| Crystal | Symmetry | Case | Method | Remark | Result |
|---|---|---|---|---|---|
| Sr-Mg compound Sr$_{2}$Mg$_{17}$ | P6$_{3}$/mmc | temp. 600 K | DFT (r2SCAN) | metallic, and in good metals electrons carry most of the heat; the lattice part leaves out scattering by electrons, so may be too high | lattice thermal conductivity 1.0 W/(m K); isotopically pure lattice thermal conductivity 1.0 W/(m K); lattice thermal conductivity in 100 nm grains 0.90 W/(m K); lattice thermal diffusivity 0.65 mm²/s; isochoric heat capacity 1.58 MJ/(m³ K); heat capacity weighted anharmonic linewidth percent of frequency 4.6 |
| 21H-SiC | P3m1 | temp. 600 K | DFT (r2SCAN) | - | lattice thermal conductivity 150 W/(m K); isotopically pure lattice thermal conductivity 150 W/(m K); lattice thermal conductivity in 100 nm grains 61 W/(m K); lattice thermal diffusivity 44 mm²/s; isochoric heat capacity 3.33 MJ/(m³ K); heat capacity weighted anharmonic linewidth percent of frequency 0.38 |
| Cu$_{3}$TaTeSe$_{3}$ | R3m | temp. 600 K | DFT (r2SCAN) | - | lattice thermal conductivity (a) 2.0 W/(m K); lattice thermal conductivity (b) 2.0 W/(m K); lattice thermal conductivity (c) 2.2 W/(m K) |
| AlPS$_{4}$ | I222 | temp. 300 K | r2SCAN+rVV10 | - | lattice thermal conductivity 6.9 W/(m K); isotopically pure lattice thermal conductivity 7.0 W/(m K); lattice thermal conductivity in 100 nm grains 5.3 W/(m K); lattice thermal diffusivity 5.0 mm²/s; isochoric heat capacity 1.39 MJ/(m³ K); heat capacity weighted anharmonic linewidth percent of frequency 2.2 |
| HgBeTe2 | I-42d | at T = 300 K | r2SCAN+rVV10 | - | lattice thermal conductivity (a) 1.7 W/(m K); lattice thermal conductivity (b) 1.7 W/(m K); lattice thermal conductivity (c) 1.6 W/(m K) |
| BiMnO(AsO$_{4}$) | P$\bar{1}$ | temp. 600 K | r2SCAN+U | - | lattice thermal conductivity (a) 1.7 W/(m K); lattice thermal conductivity (b) 1.7 W/(m K); lattice thermal conductivity (c) 1.5 W/(m K) |
| LaCrSeO6 | P-31c | at 600 K | r2SCAN+U | - | lattice thermal conductivity 3.7 W/(m K); isotopically pure lattice thermal conductivity 3.7 W/(m K); lattice thermal conductivity in 100 nm grains 3.2 W/(m K); lattice thermal diffusivity 1.2 mm²/s; isochoric heat capacity 3.02 MJ/(m³ K); heat capacity weighted anharmonic linewidth percent of frequency 2.3 |
| Sc4GeTe4 | C2/m | at 600 K | r2SCAN+rVV10 | - | lattice thermal conductivity (a) 2.2 W/(m K); lattice thermal conductivity (b) 3.4 W/(m K); lattice thermal conductivity (c) 2.2 W/(m K) |